First-principles data

ordered SnS₀.₂₅Se₀.₇₅ (Pm) / rev-vdW-DF2 / conventional cell volume (8 atoms) 213.9 Å³ / volume per atom 26.74 Å³
ordered Sn₀.₄Si₀.₁Ge₀.₅ (R3m) / DFT (PBEsol) / conventional cell volume (hexagonal axes, 30 atoms) 812.4 Å³ / volume per atom 27.08 Å³
Cd1 Sb8 Zn3 (P1) / r2SCAN meta-GGA / conventional cell volume 387.8 Å³ / number of formula units Z 1
I4 Ra4 Rh1 (C2/m) / r2SCAN+rVV10 / conventional cell volume (18 atoms) 854.5 Å³ / volume per atom 47.47 Å³